DFT results

Lu(101̄0)/LiF(100) junction
functional: r2SCAN+rVV10
remark: this method failed a lab check: work of separation
interface separation energy: 0.575 J/m^2

orthorhombic Y₂TiO₅ (Pnma), point defect N_O, site 4c at 0.27 0.25 0.38
functional: r2SCAN with HSE06 band edges
remark: further charges may be stable
ZPL of the conduction-band-to-defect transition (initial charge state 0): 3.09 eV
Franck–Condon shift for electron capture at charge 0: 1.28 eV
mean phonon energy ħω for electron capture at q = 0: 64 meV
Huang–Rhys factor (lower bound) for electron capture in the 0 charge state: 20.0
emission peak energy for radiative electron capture in charge state 0: 1.81 eV

CaZnSi (Pnma)
functional: r2SCAN meta-GGA
volume-normalised absorption cross-section of a small spherical particle in water over 400–700 nm: 9.5 μm²/μm³
volume-normalised absorption cross-section of a small spherical particle in water over 700–1350 nm: 2.2 μm²/μm³

Na₄Zr₂Se₃S₃ (Cm)
functional: DFT (PBEsol)
lowest optical phonon frequency at Γ (imaginary shown as negative): 46.40 1/cm

In₂Au₄BiSb (Amm2), 1 + 1 superlattice
functional: r2SCAN meta-GGA
density of electronic states g(E) within roughly 0.4 eV on either side of the Fermi level: 0.369 states/eV per atom

CoNi₆Ga (P4/mmm), double counting: fixed, bands: pbesol, kelvin: 600
functional: PBEsol+DMFT at 600 K with a fixed double counting, paramagnetic
Eg (DMFT, paramagnetic): 0.0 eV
m*/m_band (DMFT): 2.36
DMFT electronic specific heat coefficient per formula unit: 114.5 mJ/(mol K²)
maximum persistent local magnetic moment along one axis in the paramagnetic state (DMFT): 1.31 μB
maximum instantaneous local moment along a single axis (DMFT): 1.77 μB

Sc2MgHf (R-3m)
functional: r2SCAN meta-GGA
magnetic moment: 0.00 μB per atom

CaYZn₄ (Immm)
functional: r2SCAN, from the Fermi surface
average Drude plasma frequency: 4.67 eV